{"compound": "orthorhombic Au₂AgPd₅", "space_group": "Pbam", "method": "r²SCAN", "energy above the convex hull [meV per atom]": 2, "energy of cohesion [eV per atom]": 3.85, "DOS at the Fermi level [per eV per atom]": 0.70, "unrenormalised electronic heat capacity coefficient [mJ/(mol K²)]": 13.28, "crystal density [g/cc]": 13.58, "ΔEf with SOC [eV per atom]": -0.083}
{"compound": "tetragonal AlPt₂MgLi₄", "space_group": "P4̄m2", "method": "r²SCAN", "energy above the convex hull [meV per atom]": 1, "energy of cohesion [eV per atom]": 3.51, "DOS at the Fermi level [per eV per atom]": 0.29, "unrenormalised electronic heat capacity coefficient [mJ/(mol K²)]": 5.52, "crystal density [g/cc]": 6.77, "ΔEf with SOC [eV per atom]": -0.623}
{"compound": "hexagonal Ta₂HfGaN₂", "space_group": "P6₃/mmc", "method": "r²SCAN", "energy above the convex hull [meV per atom]": 120, "energy of cohesion [eV per atom]": 6.86, "DOS at the Fermi level [per eV per atom]": 0.40, "unrenormalised electronic heat capacity coefficient [mJ/(mol K²)]": 5.70, "crystal density [g/cc]": 13.48, "ΔEf with SOC [eV per atom]": -1.079}
{"compound": "orthorhombic AlGaHf", "space_group": "Cmmm", "method": "r²SCAN", "energy above the convex hull [meV per atom]": 51, "energy of cohesion [eV per atom]": 4.73, "DOS at the Fermi level [per eV per atom]": 0.27, "unrenormalised electronic heat capacity coefficient [mJ/(mol K²)]": 1.92, "crystal density [g/cc]": 8.85, "ΔEf with SOC [eV per atom]": -0.464}
{"compound": "rhombohedral Pd₂Si", "space_group": "R3̄m", "method": "r²SCAN", "energy above the convex hull [meV per atom]": 85, "energy of cohesion [eV per atom]": 4.89, "DOS at the Fermi level [per eV per atom]": 0.22, "unrenormalised electronic heat capacity coefficient [mJ/(mol K²)]": 1.53, "crystal density [g/cc]": 9.00, "measured": "Pd2Si (P-62m): Sommerfeld coefficient = 1.659 mJ/(mol K²) (low-temperature specific heat), density = 9.59 g/cm³"}
{"compound": "orthorhombic Mn₅UP₃", "space_group": "Pnma", "method": "r²SCAN", "energy above the convex hull [meV per atom]": 0.0, "energy of cohesion [eV per atom]": 4.23, "DOS at the Fermi level [per eV per atom]": 0.49, "unrenormalised electronic heat capacity coefficient [mJ/(mol K²)]": 10.44, "crystal density [g/cc]": 7.97, "ΔEf with SOC [eV per atom]": -0.702}
{"compound": "tetragonal Pd₂Hf", "space_group": "I4/mmm", "method": "r²SCAN", "energy above the convex hull [meV per atom]": 9, "energy of cohesion [eV per atom]": 5.67, "DOS at the Fermi level [per eV per atom]": 0.58, "unrenormalised electronic heat capacity coefficient [mJ/(mol K²)]": 4.14, "crystal density [g/cc]": 12.87, "ΔEf with SOC [eV per atom]": -0.817}
{"compound": "hexagonal ZnNb₄C₂S", "space_group": "P6̄m2", "method": "r²SCAN", "energy above the convex hull [meV per atom]": 52, "energy of cohesion [eV per atom]": 6.36, "DOS at the Fermi level [per eV per atom]": 0.49, "unrenormalised electronic heat capacity coefficient [mJ/(mol K²)]": 9.28, "crystal density [g/cc]": 7.25}